Calculated properties

| Crystal | Symmetry | System | Theory | Bulk modulus K [GPa] |
|---|---|---|---|---|
| SrEu4Ag5 | P4/mmm, No. 123 | in the SrCa4Ag5 lattice | r2SCAN | 49 |
| BaIrIn4 | Pmma, No. 51 | - | r2SCAN | 55 |
| Pb6MoO6(BO3)2 | Cmcm, No. 63 | - | r2SCAN+rVV10 | 44 |
| InAl2 | C2/m | - | PBEsol | 59 |
| NiRhF6 | R-3, No. 148 | - | r2SCAN+U | 45 |
| BaMnSi2S6 | C2/c, No. 15 | - | r2SCAN | 50 |
| K2Zn7Sn2As8 | P42/nmc | - | r2SCAN+rVV10 | 50 |
| Mn2Pd6Cu | P4_2/mnm, No. 136 | - | r2SCAN | 161 |